With DFT-r2SCAN, we obtain for MgAl2O4 spinel (Fd-3m) a lowest optical phonon frequency at Γ (imaginary shown as negative) of 270.2 1/cm, a lattice thermal conductivity at room temperature, averaged over x, y and z of 37.68 W/(m K) and an average κ_L at room temperature (isotopically pure) of 38.17 W/(m K). Measurements on it find a thermal conductivity of 0.15 W/(cm K) (spinel, single crystal, 298 K).